Calculations on CsCeTeSe (P-3m1) with r²SCAN+rVV10 yield an E$_{hull}$ of 11 meV per atom, a cohesive energy E$_{c}$ of 4.42 eV atom⁻¹, a D$_{calc}$ of 5.21 g/cm³ and a heat of formation with spin-orbit effects included of -1.813 eV atom⁻¹.
Calculations on ZrSnO$_{4}$ (#47) (temperature: 300) with DFT (r2SCAN) yield a lattice thermal conductivity along [001] at room temperature obtained by solving the BTE with r2SCAN force constants of 30.21 W m-1 K-1.
With SG4, we obtain for WV2C2 (R-3m) a frequency of the lowest Γ-point optical mode (negative values denote imaginary frequencies) of 174.9 cm^-1.
With r²SCAN+rVV10 shifted to the HSE06 gap, we obtain for Tl$_{2}$BaCeCl$_{8}$ (#47) a computed offset of the absorption onset above the band gap of 0.04 eV, a direct optical absorption onset E$_{onset}$ at 10 μm⁻¹ of 1.32 eV, a 589 nm absorption coefficient due to k-conserving transitions of 6.7 per μm and a η$_{max}$ of an ideal 0.5 μm thick solar cell (direct transitions only) of 31.8 %.
Calculations on Sr$_{2}$In$_{2}$Bi$_{2}$As (#12) with r²SCAN+rVV10 yield an elastic shear modulus of 17.7 GPa, an elastic modulus of 45.7 GPa, a lateral contraction ratio ν of 0.29, a D$_{calc}$ of 6.80 g/cm³, a B of 36.6 GPa and an elastic anisotropy (universal index) of 1.8.
Calculations on substitutional Si on the Ga site (SiGa) in Cu$_{2}$GaAlSe$_{4}$ (#121) with hybrid DFT (HSE06) yield an ε(+/0) − E$_{v}$ of 1.35 eV and an E$_{c}$ − ε(+/0) of 0.02 eV.
Calculations on CsSr$_{2}$BiO$_{5}$ (#71) with DFT (r2SCAN) yield an average Bader volume of Cs of 32.3 Å3, an average Bader volume of Sr of 17.4 Å3, an average Bader volume of Bi of 12.4 Å3 and an average Bader volume of O of 15.9 Å3.
Calculations on Ba2Pd3As (Pmm2) with DFT (r2SCAN) yield a ΔH$_{f}$ of -0.76 eV atom⁻¹.
With r²SCAN+U, we obtain for Sr2GaWO6 (P2_1/c) a width of the fully spin-polarized energy window below the VBM of 2.22 eV and a CBM offset between the two spin channels of 0.49 eV.
Calculations on Y$_{3}$Au$_{3}$Sb$_{4}$ (110) (#220) (terminated by a half layer of Sb over YAu, from the bulk band edges) with DFT (r2SCAN) yield a surface electron affinity χ of 4.15 eV.
With r²SCAN+U, we obtain for ScCr$_{2}$VO$_{6}$ (#146) a 298 K rms displacement ⟨u_c²⟩^(1/2) of scandium atoms of 0.064 angstrom, a Sc RMS displacement ⊥ c at 298 K of 0.061 angstrom, a 298 K rms displacement ⟨u_c²⟩^(1/2) of chromium atoms of 0.056 angstrom, a Cr RMS displacement ⊥ c at 298 K of 0.053 angstrom, a 298 K rms displacement ⟨u_c²⟩^(1/2) of vanadium atoms of 0.059 angstrom and a V RMS displacement ⊥ c at 298 K of 0.057 angstrom.
With DFT (r2SCAN), we obtain for Ti$_{9}$Nb$_{4}$Al$_{11}$ (#65) a μ_Nb of -0.04 μ_B.
Calculations on LiTl$_{2}$InF$_{6}$ (#225) with DFT (r2SCAN) yield an electric field gradient (EFG) V$_{zz}$ at lithium nuclei of 0.00 ×10²¹ V/m², an electric field gradient (EFG) V$_{zz}$ at thallium nuclei of 0.00 ×10²¹ V/m², an electric field gradient (EFG) V$_{zz}$ at indium nuclei of 0.00 ×10²¹ V/m², an electric field gradient (EFG) V$_{zz}$ at fluorine nuclei of 7.39 ×10²¹ V/m² and an electric field gradient asymmetry η at the fluorine nucleus of 0.00.
With HSE06+SOC, we obtain for Zn$_{2}$SnSiP$_{4}$ (#82) an undoped Seebeck coefficient α at 900 K (scattering rate ∝ DOS) of -410 uV/K.
Calculations on NbWO$_{5}$ (#15) with r²SCAN+U yield a separation of the two highest valence bands in the VBM spin channel of 0.06 eV.
Calculations on CaAl$_{2}$P$_{2}$ (#166) with DFT (r2SCAN) yield an electron band mass of 0.36 m0.